Simulation summary

Be3CdS3Se (P3m1)
functional: PBEsol
unit cell volume: 137.7 Å³
number of atoms in the cell: 8
volume per atom: 17.21 Å³

Mo2S6W (P3m1)
functional: r2SCAN+rVV10
unit cell volume: 167.8 Å³
number of atoms in the cell: 9

Cd2SSe2Zn (P3m1)
functional: PBEsol
cell volume V (Z = 2): 300.0 Å³

Si2Sr2Zn (C2/m)
functional: r2SCAN
volume of the conventional unit cell (20 atoms): 509.0 Å³

Pd3S (Cmcm)
functional: r2SCAN+rVV10
unit cell volume (Z = 4): 247.4 Å³

Cl3OP (Pnma)
functional: r2SCAN+D4
cell volume (Z = 4): 514.2 Å³
volume per atom: 25.71 Å³

Cu3Zn5 (P4/mmm)
functional: PBEsol
cell volume (Z = 1): 101.4 Å³

B2O5Si (Cmc2_1)
functional: r2SCAN
cell volume V (32 atoms): 267.2 Å³